CaPb (P4/mmm): theory against experiment

### Formation energy
| source | value | notes |
|---|---|---|
| LDA | -0.674 eV/atom | calculated |
| PET-OMAD-S (machine-learned potential) | -0.572 eV/atom | calculated |
| r2SCAN+rVV10 | -0.665 eV/atom | calculated |
| r2SCAN | -0.657 eV/atom | calculated |
| PBEsol | -0.574 eV/atom | calculated |
| PET-OMat-S (machine-learned potential) | -0.527 eV/atom | calculated |
| measured | -28.6 kcal/mol, or -0.62 eV/atom | formation enthalpy, 298 K |

### Entropy at 300 K
| source | value | notes |
|---|---|---|
| PBEsol | 94.5 J/(K mol CaPb) | calculated |
| PET-OMAD-S (machine-learned potential) | 93.46 J/(K mol CaPb) | calculated |
| measured | 80.8 J/(mol K) | standard entropy, 298 K |